Computed values

rutile vanadium(IV) oxide (VO2), +2.25% shear strain between [110] and [001]
functional: PBEsol+DMFT
linear specific heat coefficient γ: 20.835 mJ/(mol K²)

IrCoPbO6 (P-31c, trigonal)
functional: PBEsol+DMFT
linear specific heat coefficient γ: 16.038 mJ/(mol K²)

In2Sc2Ni (Fmmm, orthorhombic)
functional: PBEsol+DMFT
linear specific heat coefficient γ: 10.145 mJ/(mol K²)

Nb2WReTe8 (Pmm2, orthorhombic)
functional: PBEsol+DMFT
linear specific heat coefficient γ: 19.87 mJ/(mol K²)

RhLi7 (Fm-3m), +2.25% shear strain between [001] and [110]
functional: PBEsol+DMFT
linear specific heat coefficient γ: 7.488 mJ/(mol K²)

CrCo5 (Cmmm)
functional: PBEsol+DMFT
linear specific heat coefficient γ: 36.354 mJ/(mol K²)

BaAu3Ni2 (P6/mmm)
functional: PBEsol+DMFT
linear specific heat coefficient γ: 20.154 mJ/(mol K²)

SrLaNiO4 (Cmcm)
functional: PBEsol+DMFT
linear specific heat coefficient γ: 7.504 mJ/(mol K²)

face-centered cubic nickel (Ni), +0.5% biaxial strain in the (110) plane
functional: PBEsol+DMFT
linear specific heat coefficient γ: 22.15 mJ/(mol K²)
observed: unstrained Ni (Fm-3m): Sommerfeld coefficient = 7.02 mJ/(mol K²) (low temperature, low-temperature heat capacity)

NbSnTe2SSe (Pm, monoclinic)
functional: PBEsol+DMFT
linear specific heat coefficient γ: 7.302 mJ/(mol K²)

Co2V2Se3S3 (Pm), 1 + 1 superlattice
functional: PBEsol+DMFT
linear specific heat coefficient γ: 22.71 mJ/(mol K²)

Hf4RhAu (P4/mmm)
functional: PBEsol+DMFT
linear specific heat coefficient γ: 8.082 mJ/(mol K²)

Nb4ZnAlC2 (P-6m2, hexagonal)
functional: PBEsol+DMFT
linear specific heat coefficient γ: 9.216 mJ/(mol K²)

vanadium(IV) sulfide (VS2) (P42/mnm, tetragonal)
functional: PBEsol+DMFT
linear specific heat coefficient γ: 9.366 mJ/(mol K²)

VB3 (C2/m, monoclinic)
functional: PBEsol+DMFT
linear specific heat coefficient γ: 2.208 mJ/(mol K²)

TaNbAsN (Pc, monoclinic)
functional: PBEsol+DMFT
linear specific heat coefficient γ: 1.684 mJ/(mol K²)